crystal & space group & method & remark & Pugh's ductility index (B/G) & longitudinal wave speed c$_L$ [km s⁻¹] & shear wave velocity [km s⁻¹] & mean sound speed [km s⁻¹] & characteristic Debye temperature Θ [K] & κ$_{ph}$,min [W/m-K] \\
\hline
C$_5$H$_4$NO$_3$PSn & P2$_1$/c & r2SCAN+rVV10 & - & 1.02 & 2.33 & 1.52 & 1.67 & 215 & 0.56 \\
BiLi$_2$RbCl$_6$ & R$\bar{3}$ & r2SCAN+rVV10 & - & 2.01 & 3.08 & 1.68 & 1.88 & 181 & 0.38 \\
LaCa$_4$Se$_5$ & I4/mmm & r2SCAN+rVV10 & metallic, and in good metals electrons carry most of the heat & 1.56 & 4.97 & 2.92 & 3.24 & 324 & 0.68 \\
ZnTm & Pm$\bar{3}$m & r2SCAN meta-GGA & metallic, and in good metals electrons carry most of the heat & 1.74 & 3.73 & 2.13 & 2.37 & 254 & 0.58 \\
Ir$_2$Rh$_3$La$_8$ & C2/m & r2SCAN meta-GGA & metallic, and in good metals electrons carry most of the heat & 2.23 & 2.81 & 1.49 & 1.66 & 156 & 0.32 \\
Sc2GaAl & P4/mmm & r2SCAN meta-GGA & metallic, and in good metals electrons carry most of the heat & 1.97 & 5.79 & 3.19 & 3.55 & 397 & 0.95 \\
VSe$_4$ & C2/c & r2SCAN+rVV10 & - & 2.06 & 2.68 & 1.45 & 1.62 & 166 & 0.37 \\
AlGa$_2$Mg$_6$ & C2/m & r2SCAN meta-GGA & metallic, and in good metals electrons carry most of the heat & 2.05 & 5.28 & 2.87 & 3.20 & 352 & 0.84 \\
ZnAg$_2$Ba$_2$O$_2$Se$_2$ & I4/mmm & r2SCAN meta-GGA & - & 1.98 & 4.09 & 2.25 & 2.50 & 274 & 0.65 \\
Ga$_5$Cu$_2$Ti$_4$ & P2/m & r2SCAN meta-GGA & metallic, and in good metals electrons carry most of the heat & 1.78 & 5.63 & 3.19 & 3.55 & 428 & 1.1 \\
SnAl$_3$Au$_4$Sr$_2$ & P$\bar{4}$m2 & r2SCAN meta-GGA & metallic, and in good metals electrons carry most of the heat & 2.77 & 3.65 & 1.80 & 2.02 & 215 & 0.51 \\
YSc3Au4 & R-3m & r2SCAN meta-GGA & metallic, and in good metals electrons carry most of the heat & 2.87 & 3.80 & 1.85 & 2.08 & 227 & 0.56 \\
NiFe$_3$ & P2/m & r2SCAN meta-GGA & metallic, and in good metals electrons carry most of the heat & 2.29 & 6.03 & 3.17 & 3.54 & 467 & 1.4 \\
CuPd$_6$Cr & P4/mmm & r2SCAN meta-GGA & metallic, and in good metals electrons carry most of the heat & 3.07 & 4.78 & 2.28 & 2.56 & 313 & 0.88 \\
Mg6Pd5Zn & Immm & r2SCAN meta-GGA & metallic, and in good metals electrons carry most of the heat & 2.85 & 4.64 & 2.27 & 2.55 & 302 & 0.81 \\
CrP & P-6m2 & r2SCAN meta-GGA & metallic, and in good metals electrons carry most of the heat & 1.49 & 8.36 & 4.98 & 5.51 & 715 & 1.9 \\